DFT results

Mg7Si4O14(OH)2 [C2] was studied in RPBE, where its volume of the conventional unit cell (Z = 2) equals 577.7 Å³ and its volume per atom equals 9.960 Å³.

ordered Cd0.125Mg0.875O [P3m1] was studied in GGA-PBEsol, where its cell volume V equals 197.9 Å³ and its number of atoms in the cell equals 16.

Within GGA-PBEsol, ordered PtGe0.5Si0.5 [P21/m] is found to have a unit cell volume of 124.4 Å³, a number of atoms in the cell of 8 and a volume per atom of 15.56 Å³.

Within PET-MAD-S 1.6 (machine-learned potential), Co2SbAsSe2 [P21] is found to have a unit-cell volume of 203.4 Å³, a number of atoms in the cell of 12 and a volume per atom of 16.95 Å³.

Within r²SCAN, AgCuZn2Au2Si2Te8 [P2] is found to have a cell volume (Z = 1) of 458.9 Å³.

Within PET-OMat-S (machine-learned potential), WMoGe2Si2 [Amm2] is found to have a unit cell volume of 173.8 Å³ and a number of formula units Z of 2.

Within r²SCAN, Zr3Mn2Pd [P4/mmm] is found to have a unit cell volume (6 atoms) of 101.2 Å³ and a volume per atom of 16.87 Å³.

SrCuZn2In [Imm2] was studied in MACE-MPA-0 (machine-learned potential), where its unit cell volume (Z = 2) equals 219.0 Å³.

Within PET-MAD-S 1.6 (machine-learned potential), GeSeTe [I212121] is found to have a volume of the unit cell (12 atoms) of 379.4 Å³.

Hf3ZrS8 [P-4m2] was studied in GGA-PBE, where its unit cell volume equals 246.5 Å³ and its number of formula units Z equals 1.

Within r²SCAN, Cr3GaN [P-4m2] is found to have a unit cell volume (5 atoms) of 62.70 Å³.

BaLiCuSi [R3m] was studied in vdW-DF, where its unit cell volume (hexagonal axes, 12 atoms) equals 284.0 Å³.

Within r²SCAN, YRh2AlGa [Fmm2] is found to have a unit cell volume of 353.8 Å³ and a number of atoms in the cell of 20.

TaNb3As2P2 [Cm] was studied in GGA-PBEsol, where its volume of the unit cell (16 atoms) equals 261.1 Å³ and its volume per atom equals 16.32 Å³.

Pt5Cu3 [Cmmm] was studied in r2SCAN+rVV10, where its conventional cell volume (Z = 2) equals 221.2 Å³.

Ni15Au6Si [P3] was studied in r²SCAN, where its cell volume (Z = 1) equals 277.2 Å³.

Within r2SCAN+U, VReCl6 [R3] is found to have a unit-cell volume (hexagonal axes) of 589.0 Å³ and a number of atoms in the cell of 24.

AgPt2YO4 [I4/mmm] was studied in GGA-PBE, where its cell volume equals 216.6 Å³, its number of atoms in the cell equals 16 and its volume per atom equals 13.54 Å³.

Al5As2Sb3 [I-4m2] was studied in GGA-PBEsol, where its volume of the unit cell equals 533.0 Å³, its number of formula units Z equals 2 and its volume per atom equals 26.65 Å³.

Within PET-OMat-S+D3(BJ) (machine-learned potential), phenacite-type germanium nitride is found to have a unit cell volume (Z = 2) of 174.9 Å³ and a volume per atom of 12.49 Å³.

mercury (Hg) [P6/mmm] was studied in PET-OMAD-S (machine-learned potential) (remark: doubtful: it relaxed to a cell whose proportions differ from the given one's by over 8%), where its unit cell volume equals 71.63 Å³ and its number of atoms in the cell equals 3.

Within r²SCAN, Ge2TaO6 [R-3] is found to have a conventional cell volume (hexagonal axes, 54 atoms) of 659.9 Å³.

KZr4Ni2P3Te2 [R-3m] was studied in r²SCAN, where its unit cell volume (hexagonal axes) equals 719.6 Å³ and its number of formula units Z equals 3.

PdCoIn4 [P4/mmm] was studied in HSE12s+SOC (remark: doubtful: the run may have ended in a false, metastable or unconverged electronic or spin state), where its unit cell volume (6 atoms) equals 129.1 Å³.

beta-KrF2 [P42/mnm] was studied in SevenNet-l3i5+D3(BJ) (machine-learned potential), where its cell volume V (Z = 2) equals 128.5 Å³.

Fe4Co4N [I4/mmm] was studied in MACE-MPA-0 (machine-learned potential), where its volume of the conventional unit cell (Z = 2) equals 197.1 Å³ and its volume per atom equals 10.95 Å³.

Within r2SCAN+D4, NbHS2 [P63/mmc] is found to have a unit cell volume (8 atoms) of 123.0 Å³.

HfMoCN [P3m1] was studied in GGA-PBEsol, where its unit cell volume (Z = 1) equals 43.81 Å³ and its volume per atom equals 10.95 Å³.

Within SCAN, TiVN [P4/nmm] is found to have a volume of the conventional unit cell of 65.57 Å³ and a number of atoms in the cell of 6.

Within PET-MAD-S 1.6 (machine-learned potential), wurtzite SiGe is found to have a cell volume of 85.63 Å³ and a number of formula units Z of 2.

SrAu5Ga [I-4m2] was studied in GGA-PBEsol, where its volume of the unit cell equals 269.6 Å³ and its number of formula units Z equals 2.

Within MACE-MPA-0 (machine-learned potential), cubic lutetium pyrogermanate is found to have a cell volume V of 967.8 Å³ and a number of formula units Z of 8.